Computed values

* VO2(B): r2SCAN+DMFT at 600 K with no U on the anions, paramagnetic, from the conductivity under 0.5 eV plasma energy of the conductivity under 0.5 eV by DMFT 1.77 eV
* MgFe2 (No. 227), double counting: fixed, bands: r2scan, kelvin: 600, wavelength: 5000: r2SCAN+DMFT at 600 K with a fixed double counting, paramagnetic, from the conductivity under 0.5 eV plasma energy of the conductivity under 0.5 eV by DMFT 4.66 eV